First-principles data

| Formula | Space group | Theory | Result |
|---|---|---|---|
| orthorhombic Fe5Al3 | Cmmm, No. 65 | PET-OMat-S (machine-learned potential) | unit-cell volume (Z = 2) 185.9 Å³ |
| InS | R-3m | HSE06+D3 | unit-cell volume (hexagonal axes, Z = 6) 325.0 Å³ |
| orthorhombic Ge3HfF10 | Pmmm, No. 47 | SevenNet-0 (machine-learned potential) | volume of the conventional unit cell (Z = 1) 172.6 Å³; volume per atom 12.33 Å³ |
| tetragonal La2Pt4Ga3Al | P-4m2, No. 115 | r2SCAN | cell volume V (10 atoms) 194.8 Å³ |
| wolframite-type InVO4 | - | PET-OMat-S (machine-learned potential) | unit cell volume (12 atoms) 138.0 Å³ |
| monoclinic Ca2HgSe3 | C2/c, No. 15 | r2SCAN+rVV10 | volume of the unit cell (24 atoms) 603.6 Å³; volume per atom 25.15 Å³ |
| trigonal CaGaGeH | P3m1, No. 156 | r2SCAN+D3(BJ) | volume of the unit cell (Z = 1) 68.93 Å³; volume per atom 17.23 Å³ |
| trigonal Lu2Ge2O5 | P-3m1, No. 164 | r2SCAN+rVV10 | volume of the unit cell 125.4 Å³; number of atoms in the cell 9 |
| Hf2InC MAX phase | - | MS2 | unit-cell volume 138.0 Å³; number of formula units Z 2 |
| monoclinic BaMn6O12 | C2/m, No. 12 | r2SCAN | unit cell volume 833.7 Å³; number of formula units Z 4; volume per atom 10.97 Å³ |
| tetragonal Hf4WN4 | I4/m, No. 87 | r2SCAN | conventional cell volume (Z = 2) 220.7 Å³ |
| monoclinic HfSnPt2S8 | P2/m, No. 10 | rVV10 | cell volume V (Z = 1) 253.9 Å³ |